## ZnBeSi2N4 [I-4]
HSE06 hybrid DFT results
HSE06 bulk modulus: 226 GPa
shear modulus (HSE06): 151 GPa
Young's modulus E from the HSE06 hybrid functional: 370 GPa

## CaGeTe2 [Pm]
HSE06 hybrid DFT results
HSE06 bulk modulus: 32 GPa
shear modulus (HSE06): 18 GPa
Young's modulus E from the HSE06 hybrid functional: 46 GPa